Computed values

* Cu₆Zn₃As₄S₁₂ [R3, No. 146], F_S, Wyckoff position 9b at (0.11, 0.36, 0.74), most favourable chemical potential limit for the defect: r2SCAN with HSE06 band edges (remark: further charges may be stable) formation energy with Fermi level at valence band top (charge +1) 1.63 eV, formation energy with Fermi level at valence band top (charge 0) 1.07 eV, formation energy with Fermi level at valence band top (charge -1) 1.91 eV, formation energy with Fermi level at valence band top (charge -2) 3.37 eV, formation energy with Fermi level at valence band top (charge -3) 4.62 eV
* MgCdTe₂ [R3m, No. 160], Cd_Te, 3a (0, 0, 0.88), allowed μ_i giving the lowest defect ΔH_f: r2SCAN+rVV10 with HSE06 band edges formation energy with Fermi level at valence band top (charge +2) 0.26 eV, formation energy with Fermi level at valence band top (charge +1) 1.25 eV, formation energy with Fermi level at valence band top (charge 0) 2.27 eV, formation energy with Fermi level at valence band top (charge -1) 4.24 eV, formation energy with Fermi level at valence band top (charge -2) 6.68 eV, formation energy with Fermi level at valence band top (charge -3) 9.46 eV
* HgP₂ [P4₃2₁2, No. 96], As_P, Wyckoff position 8b at (0.02, 0.02, 0.63), most favourable chemical potential limit for the defect: r2SCAN with HSE06 band edges formation energy with Fermi level at valence band top (charge +2) 0.44 eV, formation energy with Fermi level at valence band top (charge 0) 0.16 eV
* YBiO₄ [P2/c, No. 13], V_Bi, chemical potential limit: equilibrium with host decomposition phases: r2SCAN with HSE06 band edges formation energy with Fermi level at valence band top (charge +3) -0.01 eV, formation energy with Fermi level at valence band top (charge +2) 0.41 eV, formation energy with Fermi level at valence band top (charge 0) 3.50 eV, formation energy with Fermi level at valence band top (charge -1) 5.80 eV, formation energy with Fermi level at valence band top (charge -2) 7.96 eV, formation energy with Fermi level at valence band top (charge -3) 10.65 eV
* Bi₃GaS₆ [Cmc2₁, No. 36], Biᵢ, in the growth limit that most favours this defect: r2SCAN+rVV10 with HSE06 band edges formation energy with Fermi level at valence band top (charge +3) -2.29 eV, formation energy with Fermi level at valence band top (charge +2) -0.33 eV, formation energy with Fermi level at valence band top (charge +1) 0.63 eV
* Li₂CdSnS₄ [Pmn2₁, No. 31], V_Sn, in the growth limit that most favours this defect: r2SCAN with HSE06 band edges (remark: further charges may be stable) formation energy with Fermi level at valence band top (charge +2) -0.68 eV, formation energy with Fermi level at valence band top (charge +1) 0.77 eV, formation energy with Fermi level at valence band top (charge 0) 2.44 eV, formation energy with Fermi level at valence band top (charge -1) 5.06 eV, formation energy with Fermi level at valence band top (charge -2) 7.33 eV, formation energy with Fermi level at valence band top (charge -3) 10.71 eV
* antiperovskite Mg₃BiN, Hᵢ, in the growth limit that most favours this defect: r2SCAN with HSE06 band edges formation energy with Fermi level at valence band top (charge +1) 0.80 eV, formation energy with Fermi level at valence band top (charge 0) 2.06 eV, formation energy with Fermi level at valence band top (charge -1) 3.44 eV
* FeAs₄ [C222₁, No. 20], Si_As, Wyckoff 8c, x = 0.22, y = 0.48, z = 0.7, in the chemical potential limit that most favors the defect: r2SCAN with HSE06 band edges formation energy with Fermi level at valence band top (charge 0) 1.08 eV, formation energy with Fermi level at valence band top (charge -1) 1.10 eV